DFT results

At the DFT-HSE06 level, tetragonal BiCa₂H₂ (I4/mmm, #139) shows a volume of the unit cell (10 atoms) of 196.8 Å³ and a volume per atom of 19.68 Å³.

According to TM, rhombohedral GeMg₂O₆Sn (R3, #146) (remark: doubtful: the cell isn't fully relaxed) has a unit-cell volume (hexagonal axes) of 315.8 Å³, a number of formula units Z of 3 and a volume per atom of 10.53 Å³.

According to revTPSS, cubic As₃Fe₄Nb₄Sb (P4̄3m, #215) has a unit cell volume (12 atoms) of 187.6 Å³.

According to DFT-r2SCAN, trigonal C₂Ta₃ (P3̄m1, #164) has a volume of the unit cell (5 atoms) of 64.05 Å³.

At the r²SCAN+D3(BJ) level, Li5CuO4 (C2/m) shows a unit-cell volume of 182.9 Å³ and a number of atoms in the cell of 20.

At the DFT-HSE06 level, tetragonal HfRh₂Zn (P4/mmm, #123) shows a unit cell volume of 60.21 Å³ and a number of atoms in the cell of 4.

At the MACE-MPA-0 (machine-learned potential) level, Ag2CuIn (C2/m) shows a unit-cell volume of 140.0 Å³ and a number of formula units Z of 2.

At the rVV10 level, Al2LaPtGa (I4mm) shows a cell volume V (Z = 2) of 207.2 Å³.

According to DFT-r2SCAN, triclinic BiIn₃Sn₃ (P1̄, #2) has a volume of the conventional unit cell (Z = 2) of 393.3 Å³.

According to vdW-DF3-opt2, monoclinic Na₃ScSe₅Zr (Cm, #8) has a cell volume of 460.4 Å³, a number of atoms in the cell of 20 and a volume per atom of 23.02 Å³.

According to MACE-MPA-0 (machine-learned potential), NaNbO2 (P3m1) (remark: doubtful: it relaxed to a cell whose proportions differ from the given one's by over 8%) has a unit-cell volume (8 atoms) of 94.61 Å³.

At the DFT-HSE06 level, cubic CuF₆MoTl₂ (Fm3̄m, #225) shows a cell volume of 650.0 Å³ and a number of atoms in the cell of 40.

According to DFT-r2SCAN, ZnIn2GeN4 (Pna21) has a unit cell volume of 428.5 Å³ and a number of formula units Z of 4.

At the PET-MAD-S 1.6 (machine-learned potential) level, orthorhombic AsTi (Cmcm, #63) shows a unit cell volume (Z = 8) of 276.9 Å³ and a volume per atom of 17.30 Å³.

According to DFT (LDA), tetragonal Al₄NSb₃ (I4̄2m, #121) has a cell volume V (16 atoms) of 354.1 Å³.

At the DFT-PBE level, Ce2ScCo6 (P-3m1) shows a unit cell volume of 260.3 Å³ and a number of formula units Z of 2.